Calculated properties

Crystal, Space group, Case, Method, Remark, ΔH_f [eV/atom]
monoclinic Ag3PtRh3O8, #12, -, r2SCAN, -, -0.65
monoclinic Ta6Ru5Rh, #12, -, r2SCAN, -, -0.43
ZnMn3Fe8O16, R3m, -, r2SCAN+U, -, -1.80
trigonal YLu, #164, superlattice with a 2 + 2 repeat, HSE06, -, 0.00
Sc6GaN7, R-3, -, LDA, doubtful: it includes the strain energy of another functional's geometry, -2.25
monoclinic Na2TeBr4I2, #12, -, r2SCAN, -, -1.04
Ti3Si, Cmcm, -, r2SCAN, -, -0.49
MgPSe, Pmn21, -, PBEsol, -, -0.44
triclinic SiOCl2, #2, -, r2SCAN+rVV10, -, -2.07
hexagonal Rb2ThSi3O9, #176, -, r2SCAN, -, -3.12
ThHf2ZrN4, R-3m, -, r2SCAN, -, -1.86
hexagonal RbCsSc2Se4, #187, -, PBEsol, -, -1.61
tetragonal FeNi4, #87, -, PBEsol, -, -0.04
hexagonal Ca3Ga2Al3, #194, -, r2SCAN, -, -0.45
orthorhombic Cd2TaN3, #36, -, r2SCANh, -, -0.44
rhombohedral BeCd3SeTe3, #160, -, r2SCAN, -, -0.47